Computed values

tungsten disulphide (Pa-3, #205) | r2SCAN+rVV10 | bulk modulus: 161 GPa; vs experiment: WS2 (P63/mmc): bulk modulus 61 GPa
CaRh5P2 (Immm, #71) | DFT-r2SCAN | bulk modulus: 179 GPa
K5Li2Sr2Te3 (P-3m1, #164) | DFT-PBEsol | bulk modulus: 9 GPa
Ti5MoAl2 (P-4m2, #115) | DFT-PBEsol | bulk modulus: 135 GPa
Re9Ge (Amm2, #38) | DFT-r2SCAN | bulk modulus: 362 GPa
In3S4 (Cmmm, #65) | DFT (LDA) | bulk modulus: 59 GPa
DyAu2Si2 (I4/mmm, #139) | DFT-r2SCAN | bulk modulus: 129 GPa
Fr3Ca2H7 (I4/mmm, #139) | DFT-r2SCAN | bulk modulus: 18 GPa
Sr3Rh2 (Cmmm, #65) | DFT-r2SCAN | bulk modulus: 34 GPa
VWMoSi6 (Fmm2) | PET-MAD-S 1.6 (machine-learned potential) | bulk modulus: 192 GPa
Bi2MnO6 (P312, #149) | DFT-r2SCAN | bulk modulus: 142 GPa
HfTaB2 (Amm2, #38) | DFT-r2SCAN | bulk modulus: 245 GPa